Calculated properties

Within r2SCAN, the (001) surface plane of Pd₂BaSb₂ (P4/nmm) (outermost layer a half layer of Ba, subsurface Pd) is found to have a vacuum work function of 1.4 eV.
Within r2SCAN, RuCaO₃ (Pnma) is found to have a Js of 0.41 T and a spin polarisation at the Fermi level of -100 %.
Within r2SCAN+U, CrZnP₂O₇ (P-1) (600 K) is found to have a phonon thermal conductivity of 1.8 W/(m K), an isotopically pure lattice thermal conductivity of 1.8 W/(m K), a phonon thermal conductivity for a grain size of 100 nm of 1.7 W/(m K), a lattice thermal diffusivity (D_lat) of 0.56 mm²/s, an isochoric heat capacity Cv of 3.22 MJ/(m³ K) and a heat-capacity-weighted relative anharmonic linewidth (% of phonon frequency) of 6.0.
Within r2SCAN, the P 2p core level of ordered InAs₀.₅P₀.₅ (I-42d) (reference: CoP, in space group 62) is found to have a core-level binding energy referenced to the VBM of 127.73 eV, a XPS binding energy shift of -1.77 eV, an initial-state core-level shift of -2.02 eV and a screening contribution to the core-level shift of 0.25 eV.
Zn₂GdPrAs₂O₂ (P4mm) was studied in r2SCAN, where its conduction-band effective mass equals 0.27 m_e.
Within r2SCAN, Li₁₂Na₃FrGe₄O₁₆ (I4/m) is found to have a mean Bader atomic volume of francium of 31.3 Å^3, a mean Bader atomic volume of sodium of 8.8 Å^3, a mean Bader atomic volume of lithium of 3.1 Å^3, a mean Bader atomic volume of germanium of 8.1 Å^3 and a mean Bader atomic volume of oxygen of 17.4 Å^3.
Zn₂HgAu₂ (I4/mmm) was studied in r2SCAN+rVV10, where its ħω_p,a equals 9.07 eV, its plasma energy along the b direction equals 9.07 eV, its c-axis plasma frequency equals 7.22 eV and its maximum plasma frequency over all directions equals 9.07 eV.
Within r2SCAN, Ga₂Ge₂O₇ (P2₁/c) is found to have a B0 of 118 GPa.
Within r2SCAN, SnMgRb (C2/m) is found to have a conduction-band effective mass of 0.57 m_e.
Within r2SCAN, Zn₃NiNb₂ (P6₃/mmc) is found to have an absorptive part of the interband relative permittivity at 0.5 eV of 87, an absorptive part of the interband relative permittivity at 0.75 eV of 61, an absorptive part of the interband relative permittivity at 1 eV of 52, an absorptive part of the interband relative permittivity at 1.25 eV of 37, an absorptive part of the interband relative permittivity at 1.5 eV of 29 and an absorptive part of the interband relative permittivity at 2 eV of 22.
Zn₇Pt₄Ca₃ (C2/m) was studied in r2SCAN, where its ΔHf equals -0.7 eV atom⁻¹.
Within r2SCAN+rVV10, the (112) surface plane of InBiBa₂SeS₄ (Cmc2₁) is found to have an E_surf of 0.7 J/m².
When FeF2 (rutile, P42/mnm) is measured, the bulk modulus is 100 GPa (single crystal, 298 K, isothermal, high-pressure X-ray diffraction). Within r2SCAN+U, FeF₂ (C2/m) is found to have a B0 of 53 GPa.
Within r2SCAN+rVV10, Cs₃IBr (P2₁/m) is found to have an average Cs Bader charge of 0.65 e, an average I Bader charge of -0.84 e and an average Br Bader charge of -0.88 e.
A sheet of InGeTe (R-3m) (1-layer) was studied in TASK, where its calculated electronic band gap equals 0.7 eV.
Within r2SCAN, TcK₂F₆ (P-3m1) is found to have an average K Bader charge of 0.92 e, an average Tc Bader charge of 2.39 e and an average F Bader charge of -0.70 e.